Calculated properties

## Cs<sub>2</sub>CoSiO<sub>4</sub> (Cmc2<sub>1</sub>)
PBE+U results
total spin moment: 0.00 μB per formula unit

## AlB2-type CrB<sub>2</sub>
vdW-DF2 results
remark: other calculations of this phase find no net moment
total spin moment: 1.61 μB per formula unit

## MgGdPtGe<sub>2</sub> (I-4m2)
PBEsol+SOC results
remark: another spin order may be lower
total spin moment: 6.89 μB per formula unit

## SnGeTe<sub>2</sub> (Pmn2<sub>1</sub>)
rev-vdW-DF2 results
total spin moment: 0.00 μB per formula unit

## GdScWO6 (P321)
PBE0 results
total spin moment: 7.00 μB per formula unit

## KMn<sub>3</sub>CuP<sub>3</sub> (P4/nmm)
r2SCAN results
total spin moment: 0.00 μB per formula unit

## Sc<sub>2</sub>Al (P6<sub>3</sub>/mmc)
vdW-DF-cx results
total spin moment: 0.00 μB per formula unit

## MgCdHgCuO<sub>4</sub> (Cm)
HSE06 results
remark: another spin order may be lower
total spin moment: 1.00 μB per formula unit

## Mn4Pd3Ni (P4/mmm)
HSE06 results
remark: another spin order may be lower
total spin moment: 19.08 μB per formula unit

## LiAuReCl6 (R3)
r2SCAN results
remark: another spin order may be lower
total spin moment: 3.00 μB per formula unit

## PbBiF<sub>6</sub> (Fm-3m)
r2SCAN results
total spin moment: 0.00 μB per formula unit

## BaNiF<sub>4</sub> (C2/c)
r2SCAN+U results
total spin moment: 0.00 μB per formula unit

## ZrVI<sub>6</sub> (P-31m)
HSE06+SOC results
remark: not the ground state
total spin moment: 3.00 μB per formula unit

## Ti<sub>3</sub>VCrN<sub>5</sub> (R3m)
HSE06 results
remark: another spin order may be lower
total spin moment: 3.77 μB per formula unit

## LaLu<sub>7</sub>Ta<sub>8</sub>O<sub>32</sub> (C2)
r2SCANh results
total spin moment: 0.00 μB per formula unit

## YTi<sub>15</sub>O<sub>24</sub> (P1)
r2SCAN+U results
total spin moment: 15.00 μB per formula unit

## SnSe (Cmc21)
r2SCAN+rVV10 results
total spin moment: 0.00 μB per formula unit

## L21 Co<sub>2</sub>MnSn
r2SCAN results
total spin moment: 5.2 μB per formula unit

## Rb<sub>5</sub>NaI<sub>4</sub> (I4/m)
r2SCAN+rVV10 results
total spin moment: 0.00 μB per formula unit

## In<sub>3</sub>AsSe<sub>3</sub> (R3m)
r2SCAN+rVV10 results
total spin moment: 0.00 μB per formula unit

## BaOs2O6 (P-31m)
HSE06 results
total spin moment: 0.00 μB per formula unit

## NaTiO(PO<sub>4</sub>) (P2<sub>1</sub>/c)
r2SCAN results
total spin moment: 0.00 μB per formula unit

## Fe<sub>2</sub>MnSi (Fm-3m)
r2SCAN+D4 results
remark: in its own antiferromagnetic order
total spin moment: 0.00 μB per formula unit

## Heusler Co<sub>2</sub>FeSn (Fm-3m)
v2-sregTM results
total spin moment: 5.92 μB per formula unit

## Tl<sub>2</sub>O (R-3m)
r2SCAN results
total spin moment: 0.00 μB per formula unit

## NbMn<sub>4</sub>Fe (F-43m)
r2SCAN results
total spin moment: 0.00 μB per formula unit

## LaNbO (Pmmn)
r2SCAN results
total spin moment: 0.00 μB per formula unit

## Y<sub>3</sub>Ge<sub>2</sub>S<sub>3</sub> (I4/mmm)
r2SCAN+rVV10 results
total spin moment: 0.00 μB per formula unit

## PdAs<sub>2</sub>S<sub>4</sub> (P-3m1)
r2SCAN+rVV10 results
total spin moment: 0.00 μB per formula unit

## MnCo<sub>4</sub>Pd (P2/m)
r2SCAN results
remark: another spin order may be lower
total spin moment: 11.57 μB per formula unit

## HoCo₂In (Pmma)
r2SCAN results
remark: 4f moments left out; the magnetic order is undecided
total spin moment: 0.00 μB per formula unit

## kesterite Cu<sub>2</sub>ZnSiTe<sub>4</sub>
HSEsol results
total spin moment: 0.00 μB per formula unit